## SnGeS₂ [Pmc2₁, no. 26], 2D slab, N = 3 layers
DFT-LDA results
cleavage energy: 0.65 J/m2

## Li2SiN2 [I4/mmm], on the lattice of Li2CN2
optB86b-vdW results
mean electron effective mass: 0.30 m_e

## KInO₂ [R-3m, no. 166]
r2SCAN meta-GGA results
density: 5.33 g/cm³
energy above competing phases: -117 meV/atom
cohesive energy: 4.05 eV/atom

## cubic lithium sulfide
r2SCAN meta-GGA results
calculated least direct gap: 4.93 eV

## K₃LiI₄ [Pm-3m, no. 221]
PBE+D3(BJ) results
hole mass (harmonic mean over directions): 0.921 m_e
shear modulus (Hill average): 7.72 GPa
Young's modulus (Hill average): 19.65 GPa
highest zone-centre vibration of the computed cell: 138.4 cm⁻¹
Poisson's ratio (Hill average): 0.272
longitudinal speed of sound in a polycrystal: 2.730 km/s

## B2 WMo [Pm-3m]
DFT (PBE) results
density of states within about 0.2 eV of the Fermi level: 0.506 states/eV per atom
mean Fermi velocity: 6.290 10⁵ m/s
shear modulus (Hill average): 137.4 GPa
Young's modulus (Hill average): 355.2 GPa
elastic constant C11: 502.7 GPa
elastic constant C12: 177.4 GPa

## Y₃In₂Al₃N₈ [Cm, no. 8]
DFT-LDA results
remark: doubtful: it includes the strain energy of another functional's geometry
formation energy: -1.19 eV/atom

## CaYB4C4 [P4/m]
DFT (PBEsol) results
formation energy: -0.43 eV/atom

## ScCuCdP2 [P3m1]
r²SCAN+rVV10 results
volume: 18.3 Å³/atom

## Na₂RuTaO₆ [R-3, no. 148]
r2SCAN meta-GGA results
density: 5.62 g/cm³
energy above competing phases: 16 meV/atom
cohesive energy: 5.48 eV/atom

## FeSnO2F2 [Pmn21], start: HSE06
G₀W₀@HSE06 results
band gap by G0W0 from HSE06: 2.47 eV
least direct gap within one spin by G0W0 from HSE06: 3.08 eV
splitting of the conduction edge between the spins by G0W0 from HSE06: 0.00 eV
splitting of the valence edge between the spins by G0W0 from HSE06: 0.00 eV

## Ca₂Pd₂Zn [Immm, no. 71]
DFT (PBEsol) results
phonon-limited resistivity at 300 K: 8.3 μΩ cm

## HfTaC₂ [P-6m2, no. 187]
r2SCAN meta-GGA results
density: 11.55 g/cm³
mean distance to the nearest neighbour: 2.171 Å
lattice constant a: 3.760 Å
lattice constant c: 4.503 Å
mean distance from the Ta site to its 4 nearest neighbours: 2.191 Å
measured: Ta0.5Hf0.5C (alloy, rock salt, Fm-3m): density 13.6 g/cm³ (X-ray diffraction)

## BaMgS₂ [R-3m, no. 166]
PW91 results
lowest optical phonon at the zone centre (negative if imaginary): 102.8 cm⁻¹

## TcP2O7 [Pa-3]
r2SCAN meta-GGA results
net magnetic moment: 0.00 μB/atom

## NaAcCu₂Sb₂ [P-3m1, no. 164]
r2SCAN meta-GGA results
formation energy: -0.64 eV/atom